Computed values

We ran r2SCAN+rVV10 with HSE06 band edges on a Te self-interstitial in ordered Cd<sub>0.5</sub>Zn<sub>0.5</sub>Te in P-4m2 (Δμ at the growth limit of lowest defect ΔH<sub>f</sub>) and found that its charge-state +2 formation energy (E<sub>F</sub> at the VB maximum) is 1.59 eV, its charge-state +1 formation energy (E<sub>F</sub> at the VB maximum) is 1.54 eV, its charge-state 0 formation energy (E<sub>F</sub> at the VB maximum) is 1.78 eV, its charge-state -1 formation energy (E<sub>F</sub> at the VB maximum) is 3.87 eV and its charge-state -2 formation energy (E<sub>F</sub> at the VB maximum) is 6.01 eV. When the Ge vacancy in AgGeSiP<sub>3</sub> in Cm (Δμ at the growth limit of lowest defect ΔH<sub>f</sub>) is calculated with r2SCAN with HSE06 band edges (remark: further charges may be stable), the charge-state 0 formation energy (E<sub>F</sub> at the VB maximum) is 1.08 eV, the charge-state -1 formation energy (E<sub>F</sub> at the VB maximum) is 1.19 eV, the charge-state -2 formation energy (E<sub>F</sub> at the VB maximum) is 1.37 eV, the charge-state -3 formation energy (E<sub>F</sub> at the VB maximum) is 1.85 eV and the charge-state -4 formation energy (E<sub>F</sub> at the VB maximum) is 2.75 eV. We ran r2SCAN with HSE06 band edges on the Sr vacancy in tetragonal strontium hafnium oxide in I4/mcm (Δμ at the growth limit of lowest defect ΔH<sub>f</sub>) (remark: The perfect crystal gains by a distortion that a defect or a carrier set off in another calculation, so it is probably unstable at 0 K, and these numbers are for the undistorted form) and found that its charge-state +2 formation energy (E<sub>F</sub> at the VB maximum) is 3.36 eV, its charge-state 0 formation energy (E<sub>F</sub> at the VB maximum) is 4.34 eV, its charge-state -1 formation energy (E<sub>F</sub> at the VB maximum) is 4.40 eV and its charge-state -2 formation energy (E<sub>F</sub> at the VB maximum) is 5.44 eV. When a N substitutional in hexagonal-diamond germanium in P6<sub>3</sub>/mmc (Δμ at the growth limit of lowest defect ΔH<sub>f</sub>) is calculated with r2SCAN with HSE06 band edges, the charge-state +1 formation energy (E<sub>F</sub> at the VB maximum) is 3.69 eV, the charge-state 0 formation energy (E<sub>F</sub> at the VB maximum) is 3.47 eV and the charge-state -1 formation energy (E<sub>F</sub> at the VB maximum) is 3.59 eV. We ran r2SCAN with HSE06 band edges on a Nd-on-Ag substitution in AgZnVO<sub>4</sub> in I-4 (in equilibrium with the host's decomposition products) (remark: further charges may be stable) and found that its charge-state +2 formation energy (E<sub>F</sub> at the VB maximum) is -0.77 eV, its charge-state +1 formation energy (E<sub>F</sub> at the VB maximum) is 1.54 eV and its charge-state 0 formation energy (E<sub>F</sub> at the VB maximum) is 4.32 eV. We ran r2SCAN with HSE06 band edges on F on the O site in ZnTaO<sub>3</sub>F in P-1 (most favourable growth environment for this defect, position 2i, (x, y, z) = (0.21, 0.38, 0.9)) (remark: further charges may be stable) and found that its charge-state +1 formation energy (E<sub>F</sub> at the VB maximum) is -3.33 eV, its charge-state 0 formation energy (E<sub>F</sub> at the VB maximum) is 1.74 eV and its charge-state -1 formation energy (E<sub>F</sub> at the VB maximum) is 6.43 eV. We ran r2SCAN with HSE06 band edges on a La-on-Ca substitution in CaAl<sub>4</sub>S<sub>7</sub> in Pmn2<sub>1</sub> (Δμ at the growth limit of lowest defect ΔH<sub>f</sub>) (remark: further charges may be stable) and found that its charge-state +1 formation energy (E<sub>F</sub> at the VB maximum) is -2.49 eV. We ran r2SCAN+rVV10 with HSE06 band edges on a F-on-Se substitution in lanthanum diselenide in P2<sub>1</sub>/c (crystallographic site 4e at (0.5, 0.68, 0.38), synthesis conditions most favoring the defect) (remark: further charges may be stable) and found that its charge-state +1 formation energy (E<sub>F</sub> at the VB maximum) is 1.13 eV and its charge-state -1 formation energy (E<sub>F</sub> at the VB maximum) is 1.38 eV. When a H self-interstitial in P<sub>2</sub>N<sub>6</sub>H<sub>10</sub>S in P2<sub>1</sub>/c (in equilibrium with the host's decomposition products) is calculated with r2SCAN+rVV10 with HSE06 band edges, the charge-state +1 formation energy (E<sub>F</sub> at the VB maximum) is -1.57 eV, the charge-state 0 formation energy (E<sub>F</sub> at the VB maximum) is 2.24 eV and the charge-state -1 formation energy (E<sub>F</sub> at the VB maximum) is 4.71 eV. We ran r2SCAN with HSE06 band edges on a Ge-on-P substitution in RuP<sub>3</sub> in P-1 (most favourable growth environment for this defect, position 2i, (x, y, z) = (0.33, 0.08, 0.32)) and found that its charge-state 0 formation energy (E<sub>F</sub> at the VB maximum) is 1.50 eV and its charge-state -1 formation energy (E<sub>F</sub> at the VB maximum) is 1.53 eV. We ran r2SCAN with HSE06 band edges on Hg vacancy in Ag4HgGe2S7 in Cc (in the growth that favours it most) and found that its charge-state +2 formation energy (E<sub>F</sub> at the VB maximum) is 0.75 eV, its charge-state 0 formation energy (E<sub>F</sub> at the VB maximum) is 1.53 eV and its charge-state -2 formation energy (E<sub>F</sub> at the VB maximum) is 2.44 eV. When the Sb vacancy in Bi<sub>3</sub>SbTe<sub>6</sub> in R-3m (Δμ at the growth limit of lowest defect ΔH<sub>f</sub>) is calculated with r2SCAN+rVV10 with HSE06 band edges, the charge-state +3 formation energy (E<sub>F</sub> at the VB maximum) is 1.64 eV, the charge-state +2 formation energy (E<sub>F</sub> at the VB maximum) is 1.41 eV, the charge-state +1 formation energy (E<sub>F</sub> at the VB maximum) is 1.10 eV, the charge-state 0 formation energy (E<sub>F</sub> at the VB maximum) is 1.72 eV and the charge-state -3 formation energy (E<sub>F</sub> at the VB maximum) is 1.82 eV. We ran r2SCAN+rVV10 with HSE06 band edges on Sb vacancy in InSb2S4Cl in C2/m (site 4i at 0.45 0 0.22, in the growth that favours it most) and found that its charge-state +3 formation energy (E<sub>F</sub> at the VB maximum) is -0.56 eV, its charge-state +2 formation energy (E<sub>F</sub> at the VB maximum) is -0.34 eV, its charge-state +1 formation energy (E<sub>F</sub> at the VB maximum) is 0.20 eV, its charge-state 0 formation energy (E<sub>F</sub> at the VB maximum) is 1.73 eV, its charge-state -1 formation energy (E<sub>F</sub> at the VB maximum) is 2.44 eV and its charge-state -3 formation energy (E<sub>F</sub> at the VB maximum) is 4.05 eV. We ran r2SCAN with HSE06 band edges on Cu vacancy in Ca2CuZn2P3 in P63/mmc (in the growth that favours it most) and found that its charge-state +1 formation energy (E<sub>F</sub> at the VB maximum) is 0.42 eV, its charge-state 0 formation energy (E<sub>F</sub> at the VB maximum) is 0.20 eV and its charge-state -1 formation energy (E<sub>F</sub> at the VB maximum) is 0.26 eV. We ran r2SCAN+rVV10 with HSE06 band edges on the S vacancy in greenockite (cadmium(II) sulfide) (Δμ at the growth limit of lowest defect ΔH<sub>f</sub>) (remark: further charges may be stable) and found that its charge-state +2 formation energy (E<sub>F</sub> at the VB maximum) is -0.87 eV, its charge-state +1 formation energy (E<sub>F</sub> at the VB maximum) is 0.71 eV and its charge-state 0 formation energy (E<sub>F</sub> at the VB maximum) is 1.24 eV. When a H interstitial in Cu<sub>2</sub>MgSiSe<sub>4</sub> in Pmn2<sub>1</sub> (Δμ at the growth limit of lowest defect ΔH<sub>f</sub>) is calculated with r2SCAN with HSE06 band edges, the charge-state +1 formation energy (E<sub>F</sub> at the VB maximum) is 1.07 eV and the charge-state -1 formation energy (E<sub>F</sub> at the VB maximum) is 2.77 eV. When the Al vacancy in MgInAlTe<sub>4</sub> in I-4 (Δμ at the growth limit of lowest defect ΔH<sub>f</sub>) is calculated with r2SCAN+rVV10 with HSE06 band edges, the charge-state +3 formation energy (E<sub>F</sub> at the VB maximum) is 1.13 eV, the charge-state +2 formation energy (E<sub>F</sub> at the VB maximum) is 1.40 eV, the charge-state +1 formation energy (E<sub>F</sub> at the VB maximum) is 1.75 eV, the charge-state 0 formation energy (E<sub>F</sub> at the VB maximum) is 2.22 eV, the charge-state -1 formation energy (E<sub>F</sub> at the VB maximum) is 3.06 eV and the charge-state -2 formation energy (E<sub>F</sub> at the VB maximum) is 4.33 eV. We ran r2SCAN+rVV10 with HSE06 band edges on F on Te's site in Cd4TeSe3 in Pmm2 (in the growth that favours it most) (remark: further charges may be stable) and found that its charge-state +1 formation energy (E<sub>F</sub> at the VB maximum) is 0.26 eV and its charge-state -1 formation energy (E<sub>F</sub> at the VB maximum) is 2.75 eV. We ran r2SCAN with HSE06 band edges on interstitial O in KNb3O8 in Cmcm (in the growth that favours it most) and found that its charge-state +3 formation energy (E<sub>F</sub> at the VB maximum) is -1.40 eV, its charge-state 0 formation energy (E<sub>F</sub> at the VB maximum) is 1.54 eV, its charge-state -1 formation energy (E<sub>F</sub> at the VB maximum) is 4.94 eV and its charge-state -2 formation energy (E<sub>F</sub> at the VB maximum) is 7.03 eV. We ran r2SCAN+rVV10 with HSE06 band edges on Te on the S site in Ga<sub>2</sub>TeS<sub>2</sub> in I4<sub>1</sub>md (Δμ at the growth limit of lowest defect ΔH<sub>f</sub>) and found that its charge-state +2 formation energy (E<sub>F</sub> at the VB maximum) is 0.92 eV, its charge-state +1 formation energy (E<sub>F</sub> at the VB maximum) is 0.39 eV, its charge-state 0 formation energy (E<sub>F</sub> at the VB maximum) is 0.26 eV, its charge-state -1 formation energy (E<sub>F</sub> at the VB maximum) is 3.24 eV and its charge-state -2 formation energy (E<sub>F</sub> at the VB maximum) is 5.63 eV. We ran r2SCAN with HSE06 band edges on an Al-on-Si substitution in zircon-type cerium(IV) orthosilicate (Δμ at the growth limit of lowest defect ΔH<sub>f</sub>) and found that its charge-state +1 formation energy (E<sub>F</sub> at the VB maximum) is 2.70 eV, its charge-state 0 formation energy (E<sub>F</sub> at the VB maximum) is 2.70 eV and its charge-state -1 formation energy (E<sub>F</sub> at the VB maximum) is 3.14 eV. We ran r2SCAN+rVV10 with HSE06 band edges on Se vacancy in Sb4(P2Se6)3 in P21/c (site 4e at 0.13 0.15 0.06, in the growth that favours it most) and found that its charge-state +2 formation energy (E<sub>F</sub> at the VB maximum) is -0.19 eV, its charge-state +1 formation energy (E<sub>F</sub> at the VB maximum) is 0.31 eV, its charge-state 0 formation energy (E<sub>F</sub> at the VB maximum) is 0.58 eV, its charge-state -1 formation energy (E<sub>F</sub> at the VB maximum) is 2.45 eV and its charge-state -2 formation energy (E<sub>F</sub> at the VB maximum) is 4.05 eV. We ran r2SCAN with HSE06 band edges on the Rb vacancy in RbNa<sub>2</sub>BO<sub>3</sub> in Pmmn (Δμ at the growth limit of lowest defect ΔH<sub>f</sub>) (remark: further charges may be stable) and found that its charge-state 0 formation energy (E<sub>F</sub> at the VB maximum) is 0.74 eV and its charge-state -1 formation energy (E<sub>F</sub> at the VB maximum) is 2.16 eV. We ran r2SCAN with HSE06 band edges on an O-on-F substitution in SrNiF<sub>6</sub> in R-3m (Δμ at the growth limit of lowest defect ΔH<sub>f</sub>) and found that its charge-state +1 formation energy (E<sub>F</sub> at the VB maximum) is 1.68 eV and its charge-state 0 formation energy (E<sub>F</sub> at the VB maximum) is 2.80 eV. We ran r2SCAN with HSE06 band edges on the P vacancy in CuAu-ordered GaAs<sub>0.5</sub>P<sub>0.5</sub> (Δμ at the growth limit of lowest defect ΔH<sub>f</sub>) (remark: further charges may be stable) and found that its charge-state -3 formation energy (E<sub>F</sub> at the VB maximum) is 7.14 eV. We ran r2SCAN with HSE06 band edges on a Sb-on-Sn substitution in kiddcreekite Cu<sub>6</sub>SnWS<sub>8</sub> (Δμ at the growth limit of lowest defect ΔH<sub>f</sub>) and found that its charge-state +1 formation energy (E<sub>F</sub> at the VB maximum) is -0.63 eV, its charge-state 0 formation energy (E<sub>F</sub> at the VB maximum) is 0.36 eV and its charge-state -1 formation energy (E<sub>F</sub> at the VB maximum) is 1.77 eV. We ran r2SCAN with HSE06 band edges on a Eu-on-Cd substitution in Ag<sub>2</sub>CdSiSe<sub>2</sub>S<sub>2</sub> in C2 (Δμ at the growth limit of lowest defect ΔH<sub>f</sub>) (remark: further charges may be stable) and found that its charge-state 0 formation energy (E<sub>F</sub> at the VB maximum) is 0.81 eV. We ran r2SCAN with HSE06 band edges on a Mg-on-Ga substitution in ordered Ga<sub>0.25</sub>Al<sub>0.75</sub>As in P-43m (Δμ at the growth limit of lowest defect ΔH<sub>f</sub>) and found that its charge-state 0 formation energy (E<sub>F</sub> at the VB maximum) is 1.23 eV and its charge-state -1 formation energy (E<sub>F</sub> at the VB maximum) is 1.30 eV. When a Fe-on-Mg substitution in orthorhombic magnesium silicon nitride in Pna2<sub>1</sub> (Δμ at the growth limit of lowest defect ΔH<sub>f</sub>) is calculated with r2SCAN with HSE06 band edges, the charge-state +2 formation energy (E<sub>F</sub> at the VB maximum) is -0.99 eV, the charge-state +1 formation energy (E<sub>F</sub> at the VB maximum) is -1.14 eV, the charge-state 0 formation energy (E<sub>F</sub> at the VB maximum) is 0.94 eV, the charge-state -1 formation energy (E<sub>F</sub> at the VB maximum) is 5.25 eV and the charge-state -2 formation energy (E<sub>F</sub> at the VB maximum) is 11.20 eV. We ran r2SCAN+rVV10 with HSE06 band edges on a Mg-on-Cu substitution in BaCuScTe<sub>2</sub>Se in Cmcm (Δμ at the growth limit of lowest defect ΔH<sub>f</sub>) (remark: further charges may be stable) and found that its charge-state +1 formation energy (E<sub>F</sub> at the VB maximum) is 0.14 eV and its charge-state 0 formation energy (E<sub>F</sub> at the VB maximum) is 1.13 eV. We ran r2SCAN+rVV10 with HSE06 band edges on the Ca vacancy in CaYCuTeSe<sub>2</sub> in Cmcm (Δμ at the growth limit of lowest defect ΔH<sub>f</sub>) and found that its charge-state 0 formation energy (E<sub>F</sub> at the VB maximum) is 1.55 eV, its charge-state -1 formation energy (E<sub>F</sub> at the VB maximum) is 1.59 eV and its charge-state -2 formation energy (E<sub>F</sub> at the VB maximum) is 1.72 eV. When a Mn-on-Sn substitution in stannite copper cadmium tin selenide (Δμ at the growth limit of lowest defect ΔH<sub>f</sub>) is calculated with r2SCAN with HSE06 band edges (remark: further charges may be stable), the charge-state -1 formation energy (E<sub>F</sub> at the VB maximum) is 1.58 eV and the charge-state -2 formation energy (E<sub>F</sub> at the VB maximum) is 1.99 eV.